Calculated properties

According to DFT (PBEsol), Na2CuBi intermetallic (space group Cmcm) has a conventional cell volume of 401.6 Å³ and a number of atoms in the cell of 16.
According to DFT (PBEsol), lead magnesium sulfide (Pb2MgS3) (space group Amm2) has a conventional cell volume (Z = 4) of 563.4 Å³.
At the MACE-MPA-0 (machine-learned potential) level, titanium oxide (TiO2) (space group P42/nmc) shows a conventional cell volume of 62.83 Å³ and a number of formula units Z of 2.
According to DFT (r2SCAN), Y2CoIrH12 (space group R-3m) has a conventional cell volume (hexagonal axes, 48 atoms) of 376.8 Å³ and a volume per atom of 7.850 Å³.
According to PET-OMAD-S (machine-learned potential), ZrTiGe2Si2 (space group F222) has a conventional cell volume of 380.7 Å³ and a number of formula units Z of 4.
At the DFT (r2SCAN) level, ordered CoNiAs0.75P0.25 (space group I4mm) shows a conventional cell volume of 285.1 Å³, a number of atoms in the cell of 24 and a volume per atom of 11.88 Å³.
According to DFT (PBE), titanium hafnium carbide (Ti2HfC3) (space group I4/mmm) has a conventional cell volume of 132.9 Å³ and a number of atoms in the cell of 12.
At the MACE-MPA-0 (machine-learned potential) level, MnFeNi6 (space group P4/mmm) shows a conventional cell volume of 180.8 Å³ and a number of atoms in the cell of 16.
At the r2SCAN+rVV10 level, CsNaSrCl4 (space group P21/m) shows a conventional cell volume (14 atoms) of 447.3 Å³.
At the LAK level, zirconium titanium nitride (Zr3TiN4) (space group R-3m) shows a conventional cell volume (hexagonal axes) of 282.1 Å³, a number of formula units Z of 3 and a volume per atom of 11.75 Å³.
According to DFT (r2SCAN), L21 YbAu2In has a conventional cell volume (Z = 4) of 334.9 Å³.
According to DFT (PBE), titanium vanadium oxide (TiVO4) (space group Cmmm) has a conventional cell volume (Z = 2) of 124.6 Å³.
At the PBE+D3 level, pyrite-type ZnS2 shows a conventional cell volume (Z = 4) of 206.5 Å³.
At the PET-OMat-S (machine-learned potential) level, Hf2TaNbSi2 (space group Immm) shows a conventional cell volume of 215.4 Å³ and a number of formula units Z of 2.
At the DFT (PBEsol) level, RePt3 (space group P63/mmc) shows a conventional cell volume of 118.9 Å³ and a number of formula units Z of 2.
According to r2SCAN+rVV10, lithium cerium actinium selenide (Li2CeAcSe4) (space group P2/m) has a conventional cell volume (Z = 1) of 210.5 Å³.